First-principles data

formula	space group	theory	remark	result
C10H6N4O4	Fmmm	vdW-DF3-opt1	-	unit cell volume (96 atoms) 882.9 Å³
B6Bi	R-3m	r2SCAN meta-GGA	-	unit cell volume (hexagonal axes) 452.4 Å³; number of formula units Z 6
MnPd7	Fm-3m	r2SCAN meta-GGA	-	unit cell volume 477.4 Å³; number of formula units Z 4
CoCuAl2	Pmc2_1	HISS	doubtful	unit cell volume (Z = 2) 96.83 Å³
SrMgIn3	I-4m2	r2SCAN meta-GGA	-	unit cell volume 279.8 Å³; number of formula units Z 2
MoCo3NiSi7	Pmm2	optPBE-vdW	-	unit cell volume 162.5 Å³; number of atoms in the cell 12
YMg5Al9C10	Cm	r²SCANh	-	unit cell volume 592.5 Å³; number of formula units Z 2; volume per atom 11.85 Å³
La3FeTl	P63/mmc	r2SCAN meta-GGA	-	unit cell volume 290.9 Å³; number of atoms in the cell 10
CsTbCdSe3	Cmcm	HSEsol	-	unit cell volume 742.3 Å³; number of atoms in the cell 24
PbSb2O6-type SrSb2O6	P-31m	HSE06 hybrid DFT	-	unit cell volume 130.7 Å³; number of formula units Z 1; volume per atom 14.52 Å³
CrFe4Pd	F-43m	r2SCAN meta-GGA	-	unit cell volume (Z = 4) 311.8 Å³
PtNi2Al4	R-3m	DFT (PBEsol)	-	unit cell volume (hexagonal axes, Z = 3) 314.8 Å³